[SevenNet-0 (machine-learned potential)] ScLuO3 (space group P-3m1): unit-cell volume (10 atoms) = 119.9 Å³
[DFT-PBEsol] cesium tetrafluoroborate (CsBF₄) (space group #62): unit-cell volume = 427.4 Å³, number of formula units Z = 4, volume per atom = 17.81 Å³
[DFT-r2SCAN] HfNiAl (space group #189): unit-cell volume = 138.9 Å³, number of atoms in the cell = 9
[MACE-MPA-0 (machine-learned potential)] Pt3Cu4 (space group R3): unit-cell volume (hexagonal axes) = 288.2 Å³, number of formula units Z = 3
[PET-MAD-S 1.6 (machine-learned potential)] rock-salt lead telluride: unit-cell volume = 281.2 Å³, number of formula units Z = 4, volume per atom = 35.16 Å³
[DFT-PBE] vacancy-ordered double perovskite Rb2ZrCl6 (space group Fm-3m): unit-cell volume (36 atoms) = 1146 Å³
[DFT-r2SCAN] VRh3 (space group Pm-3m): unit-cell volume (Z = 1) = 53.76 Å³
[DFT-r2SCAN] Cs₃AsTe₃ (space group #198): unit-cell volume (Z = 4) = 1440 Å³, volume per atom = 51.43 Å³
[SevenNet-0 (machine-learned potential)] Co₂AgAl₂ (space group #12): unit-cell volume = 141.1 Å³, number of formula units Z = 2
[r2SCAN+rVV10] AcSi (space group Cmcm): unit-cell volume = 455.2 Å³, number of formula units Z = 8, volume per atom = 28.45 Å³
[r2SCAN+D4] SbTeSe (space group #12): unit-cell volume = 369.6 Å³, number of formula units Z = 4, volume per atom = 30.80 Å³
[DFT-r2SCAN] C15 TiCo₂: unit-cell volume (Z = 8) = 284.6 Å³, volume per atom = 11.86 Å³